When LaCeAl2O6 [P4/mmm] is calculated with r2SCAN+U, the first-neighbor distance r(Al–O) is 1.88 Å, the first-neighbor distance r(Ce–O) is 2.66 Å and the first-neighbor distance r(La–O) is 2.67 Å. We ran r2SCAN on Lu2Os [I4/mmm] and found that its density is 12.94 g cm⁻³, its signed distance to the hull of all other phases (positive above) is -6 meV atom⁻¹, its E_coh is 5.94 eV/atom and its N(EF) is 0.38 per eV per atom. We ran r2SCAN with HSE06 band edges on Li_{Ca} in SrCa(CO3)2 [Pmc21] (growth conditions most conducive to defect formation) (remark: further charges may be stable) and found that its formation energy at the VBM for charge state 0 is 0.97 eV and its formation energy at the VBM for charge state -1 is 2.81 eV. We ran PET-OMat-S (machine-learned potential) on Ta4Nb2Mo5W [I4/mmm] and found that its vt (polycrystal) is 2.145 km s⁻¹ and its Debye temperature ΘD from the average sound velocity is 280.7 K. We ran r2SCAN on MgHfRhIn [P4mm] and found that its real permittivity ε′ at 633 nm is 0.67 and its optical dielectric constant (imaginary part, 633 nm) is 30. When Ni3VO5 [C2/m] is calculated with r2SCAN+U, the maximum atomic magnetic moment μ_max is 1.70 μ_B, the Js is 0.06 T and the energy gain of the FM state over the most stable alternative spin configuration is -58 meV per magnetic atom. When Li3WF7 [R3m] is calculated with r2SCAN+U, the ΔEf is -2.94 eV/atom. We ran r2SCAN on Ni5Ga2Sn [I4/mmm] and found that its density of states at the Fermi level is 0.47 per eV per atom. We ran r2SCAN on RhPtSi [F-43m] (remark: metallic, and in good metals electrons carry most of the heat) and found that its carrier thermal conductivity at room temperature according to the Wiedemann–Franz law is 220 W/m·K, its Pugh's ratio B/G is 2.73, its P-wave velocity VP is 5.33 km s⁻¹, its shear wave velocity is 2.65 km s⁻¹, its average elastic wave velocity vm is 2.97 km s⁻¹, its Debye temp. is 360 K and its κph,min is 0.98 W/m·K. When Ge15Si3Se28S8 [Pmm2] is calculated with HSEsol, the calculated band gap with SOC is 1.09 eV, the density is 4.54 g cm⁻³ and the signed distance to the hull of all other phases (positive above) is 65 meV atom⁻¹. We ran HSE06 on Lu_{Si} in Si–O glass (33.3 at.% Si and 66.7 at.% O) (remark: this method failed its lab check; a learned potential made the glass; HSE06 spreads holes too much in silica) and found that its σ of ε(0/-1) − E_VBM over sites is 0.31 eV. We ran r2SCAN with HSE06 band edges on Mg vacancy in Mg2GeO4 [Pnma] (site 4a at 0 0 0) and found that its transition level ε(2−/1−) measured from the VBM is 2.63 eV and its transition level ε(2−/1−) measured down from the CBM is 2.85 eV. When Lu2ZnPtO6 [C2/m] is calculated with HSE06, the atomic volume is 11.8 Å³ per atom. We ran r2SCAN+U on Ag2CuMnO4 [P2/m] (at a temperature of 300 K) and found that its median group speed of heat-carrying modes in the direction of poorest heat conduction is 1.8 km s⁻¹ and its median relaxation time τ of the heat carriers in the most thermally resistive direction is 7.8 ps. We ran HSE06 on V_{La} in rhombohedral LaGaO3 [R-3c] and found that its transition level ε(3−/1+) measured from the VBM is 1.12 eV and its transition level ε(3−/1+) measured down from the CBM is 4.35 eV. When Hf2Si [I4/mcm] (-1% uniaxial strain along [110]) is calculated with TM, the electronic DOS in a window of about ±0.2 eV centered on the Fermi energy is 0.398 states/eV per atom, the strain energy is 1.523 meV atom⁻¹ and the tension-positive uniaxial stress is -2.575 GPa. When a (110)-oriented CaPtSi3 surface [I4mm] is calculated with r2SCAN, the specific surface energy is 1.09 J/m^2. When holes in LaSc3S6 [P21/m] is calculated with HSE06 + spin-orbit coupling, the maximum power factor per unit relaxation time (PF/τ) at room temperature is 3.9 ×10¹⁰ W/(m K² s), the maximum power factor per unit relaxation time (PF/τ) at 600 K is 9.0 ×10¹⁰ W/(m K² s) and the maximum power factor per unit relaxation time (PF/τ) at 900 K is 13 ×10¹⁰ W/(m K² s). We ran r2SCAN+U+rVV10 on CsKMnBr4 [P21/m] (remark: elastically unstable) and found that its elastic stiffness constant C44 is 5.6 GPa, its elastic stiffness constant C55 is 6.4 GPa, its elastic stiffness constant C66 is -0.9 GPa, its elastic stiffness constant C15 is -8.0 GPa, its elastic stiffness constant C25 is -0.2 GPa and its elastic stiffness constant C35 is 2.8 GPa. When chalcopyrite ZnSiP2 ([100] axis strained by +1.6%, remaining dimensions unchanged) is calculated with PBEsol, the strain energy is 2.013 meV atom⁻¹ and the tension-positive uniaxial stress is 2.263 GPa. When Fe3O4F2 [C2/m] is calculated with HSE06, the calculated min. direct gap is 1.54 eV. We ran r2SCAN on Ta6W5Fe [Immm] and found that its density of states at the Fermi level is 0.53 per eV per atom. When the (0001) surface of Ca4Al2Si2O11 [R-3c] is calculated with r2SCAN, the surface ionization potential is 6.60 eV. We ran r2SCAN on Sc2ZrAs2 [P4/mbm] and found that its lightness in the CIE L*a*b* color space is 72, its CIELAB a* (+ red, − green) is 0.00, its CIELAB yellow-blue coordinate b* is 4 and its chroma C* is 4.